Formula  Space group  System  Functional  Remark  Result
Sn4TeSe3  Pm, no. 6  (100)-oriented surface, Sn termination above 2 Se, Sn and Sn and, on the other side, Sn termination above TeSe  r2SCAN+rVV10  -  mean surface energy 0.38 J/m²; mean tensile surface stress averaged over directions 0.4 N/m
Sc-Ni-Pt compound Sc3Ni8Pt  R3m, no. 160  -  r2SCAN  -  sizes of spin moments (with spin-orbit coupling, Ni) 0.29 μB; net spin moment (with spin-orbit coupling) 1.75 μB per formula unit
La-Ru-Cu compound La3Ru2Cu  P4/mmm, no. 123  -  r2SCAN  -  states at the Fermi level per eV per atom of its element (La 5d) 0.32; states at the Fermi level per eV per atom of its element (La 4f) 0.045; states at the Fermi level per eV per atom of its element (Ru 4d) 0.38; states at the Fermi level per eV per atom of its element (Cu 3d) 0.046
α-ZrSi  Pnma  Zr 3d core level, reference: zirconium, in space group 194  r2SCAN  -  binding energy from the Fermi level 178.99 eV; binding energy shift 0.19 eV; initial state part of the shift -0.05 eV; screening part of the shift 0.24 eV
NdOCl  P4/nmm  S on Cl's site  HSE06  further charges may be stable; 4f levels left out  transition level above valence band (+3/+1) 1.70 eV; transition level below conduction band (+3/+1) 4.37 eV; transition level above valence band (+1/-1) 2.04 eV; transition level below conduction band (+1/-1) 4.03 eV
Ni4AuSe8 (nickel gold selenide)  F-43m, no. 216  -  r2SCAN  -  formation energy -0.26 eV/atom
monoclinic Sr2FeWO6  -  -  r2SCAN+U  -  formation energy -2.68 eV/atom
RbTi2Br9  P2/c  Br vacancy, site 4g at 0.29 0.4 0.45, in equilibrium with the phases into which the crystal would decompose  r2SCAN+rVV10 with HSE06 band edges  further charges may be stable  formation energy with Fermi level at valence band top (charge +1) -0.91 eV; formation energy with Fermi level at valence band top (charge 0) 0.76 eV